Calculated properties

r2SCAN predicts that tetragonal Y3Rh2Cu intermetallic in #123 has an E_above_hull of 24 meV/atom, an E_coh per atom of 5.18 eV/atom, a N(EF) of 0.62 per eV per atom, a band-structure Sommerfeld coefficient γ_band of 8.70 mJ/(mol K²) and a mass density of 7.32 g/cm3.